{"compound": "chalcopyrite silver thioaluminate", "method": "r2SCAN, harmonic", "softest optical mode frequency at the Γ point (r2SCAN, negative for an unstable mode) [cm^-1]": 37, "highest q = 0 phonon frequency from the analytic part of the r2SCAN dynamical matrix [cm^-1]": 441, "r2SCAN frequency of the softest cell-doubling mode (imaginary shown as negative) [cm^-1]": 35, "frequency of the leading phonon instability in r²SCAN (negative, 0 if no mode is unstable) [cm^-1]": 0, "highest frequency in the r²SCAN phonon dispersion [cm^-1]": 492, "average phonon frequency (r2SCAN) [cm^-1]": 230}
{"compound": "α-magnesium silver antimonide", "method": "r2SCAN, harmonic", "softest optical mode frequency at the Γ point (r2SCAN, negative for an unstable mode) [cm^-1]": 16, "highest q = 0 phonon frequency from the analytic part of the r2SCAN dynamical matrix [cm^-1]": 246, "r2SCAN frequency of the softest cell-doubling mode (imaginary shown as negative) [cm^-1]": 27, "frequency of the leading phonon instability in r²SCAN (negative, 0 if no mode is unstable) [cm^-1]": 0, "highest frequency in the r²SCAN phonon dispersion [cm^-1]": 246, "average phonon frequency (r2SCAN) [cm^-1]": 121}
{"compound": "HfTiO4", "space_group": "I-4m2", "method": "r2SCAN, harmonic", "softest optical mode frequency at the Γ point (r2SCAN, negative for an unstable mode) [cm^-1]": -131, "highest q = 0 phonon frequency from the analytic part of the r2SCAN dynamical matrix [cm^-1]": 684, "r2SCAN frequency of the softest cell-doubling mode (imaginary shown as negative) [cm^-1]": -126, "frequency of the leading phonon instability in r²SCAN (negative, 0 if no mode is unstable) [cm^-1]": -131, "highest frequency in the r²SCAN phonon dispersion [cm^-1]": 858}
{"compound": "Li2Ni19Si6O32", "space_group": "C2/m", "method": "harmonic phonons (r2SCAN, with PBEsol+U's Born charges)", "softest optical mode frequency at the Γ point (r2SCAN, negative for an unstable mode) [cm^-1]": 70, "highest q = 0 phonon frequency from the analytic part of the r2SCAN dynamical matrix [cm^-1]": 930, "r2SCAN frequency of the softest cell-doubling mode (imaginary shown as negative) [cm^-1]": 38, "frequency of the leading phonon instability in r²SCAN (negative, 0 if no mode is unstable) [cm^-1]": 0, "highest frequency in the r²SCAN phonon dispersion [cm^-1]": 930, "average phonon frequency (r2SCAN) [cm^-1]": 403}